First-principles data

According to r2SCAN+U, Fe3Cr3O8 (P-42m) has a density of 5.02 g/cm³ and an energy above competing phases of 6 meV/atom. At the r²SCAN level, Mg2Co3Al2 (I4/mmm) shows a density of 4.95 g/cm³, an energy above competing phases of 95 meV/atom, a cohesive energy of 3.75 eV/atom and a states at Fermi level of 0.27 per eV per atom. At the r²SCAN level, copper(I) perrhenate (CuReO4) (R3) shows a density of 4.11 g/cm³ and a cohesive energy of 5.16 eV/atom. When CuReO4 (phase not stated) is measured, the density is 5.7 g/cm³. At the r2SCAN+rVV10 level, SbTe3 (C2) shows a density of 6.42 g/cm³, an energy above competing phases of 29 meV/atom and a cohesive energy of 2.60 eV/atom. According to r²SCAN, LaPd2In (P6_3/mmc) has a density of 8.76 g/cm³, an energy above competing phases of -9 meV/atom, a cohesive energy of 4.48 eV/atom and a states at Fermi level of 0.49 per eV per atom. According to r²SCAN, YCuZn2Te4 (R3m) has a density of 5.80 g/cm³, an energy above competing phases of 18 meV/atom and a cohesive energy of 3.31 eV/atom. According to r²SCAN, magnesium acetylide (MgC2) (P4_2/mnm) has a density of 2.10 g/cm³, an energy above competing phases of 310 meV/atom and a cohesive energy of 5.34 eV/atom. Experimentally, it has a density of 2.1 g/cm³ (tetragonal). According to r²SCAN, GdHfIr2 (Fm-3m) has a density of 15.86 g/cm³, an energy above competing phases of 145 meV/atom, a cohesive energy of 6.93 eV/atom and a states at Fermi level of 0.67 per eV per atom. At the r²SCAN level, hexagonal Nb5Ge3 shows a density of 8.37 g/cm³, an energy above competing phases of 78 meV/atom, a cohesive energy of 5.95 eV/atom and a states at Fermi level of 0.54 per eV per atom. As measured, Nb5Ge3 (W5Si3 type, I4/mcm) has a density of 8.55 g/cm³ (X-ray density). At the PBE level, Tm2Ir5B2 (R-3m) shows a density of 16.29 g/cm³, an energy above competing phases of -19 meV/atom and a states at Fermi level of 0.37 per eV per atom. At the r²SCAN level, CdGa2S4 (P-42c) shows a density of 4.02 g/cm³ and a cohesive energy of 3.49 eV/atom. When CdGa2S4 (defect chalcopyrite, I-4) is measured, the density is 4.03 g/cm³. According to r2SCAN+rVV10, LiPb2Br5 (C2/c) has a density of 6.09 g/cm³, an energy above competing phases of -1 meV/atom and a cohesive energy of 3.13 eV/atom. According to r²SCAN, ScBe2Si2 (P-3m1) has a density of 2.64 g/cm³, a cohesive energy of 4.37 eV/atom and a states at Fermi level of 0.30 per eV per atom. At the PBE level, Sc4Rh3Ge4 (C2/m) shows a density of 6.81 g/cm³, an energy above competing phases of 26 meV/atom, a cohesive energy of 5.35 eV/atom and a states at Fermi level of 0.68 per eV per atom. According to r2SCAN+rVV10, zinc diarsenide (ZnAs2) (I4_122) has a density of 5.65 g/cm³, an energy above competing phases of 66 meV/atom and a cohesive energy of 2.74 eV/atom. Experiment gives ZnAs2 (monoclinic, P21/c) a density of 4.94 g/cm³. At the r²SCAN level, Ca2Mn3O8 (R-3m) shows a density of 4.12 g/cm³, an energy above competing phases of 38 meV/atom and a cohesive energy of 5.30 eV/atom. At the r²SCAN level, ordered TlW3Te1.5S1.5 (P-62m) shows a density of 9.60 g/cm³, an energy above competing phases of 92 meV/atom and a cohesive energy of 5.14 eV/atom. According to r²SCAN, Rh4Cu2Ge2H (C2) (non-spin-polarized) has a density of 10.40 g/cm³, a cohesive energy of 4.66 eV/atom and a states at Fermi level of 0.24 per eV per atom. At the r2SCAN+rVV10 level, K2BaPtSe5 (P2_1/m) shows a density of 5.25 g/cm³, an energy above competing phases of 57 meV/atom and a cohesive energy of 3.76 eV/atom. According to r2SCAN+rVV10, CuCr2Te4 (Fd-3m) has a density of 6.51 g/cm³, an energy above competing phases of -32 meV/atom, a cohesive energy of 3.48 eV/atom and a states at Fermi level of 0.33 per eV per atom. In the lab, it shows a density of 6.67 g/cm³ (spinel). According to r²SCAN, CaLuRu2B4 (Pmn2_1) has a density of 7.91 g/cm³, a cohesive energy of 5.98 eV/atom and a states at Fermi level of 0.714 per eV per atom. At the r2SCAN+U+rVV10 level, Cu2MnI4 (I-42m) shows a density of 5.23 g/cm³ and an energy above competing phases of 44 meV/atom. At the r²SCAN level, silver(II) sulfate (AgSO4) (P-1) shows a density of 4.13 g/cm³, an energy above competing phases of -15 meV/atom and a cohesive energy of 3.87 eV/atom. At the r²SCAN level, TiPt (Cmcm) shows a density of 12.54 g/cm³ and a states at Fermi level of 0.25 per eV per atom.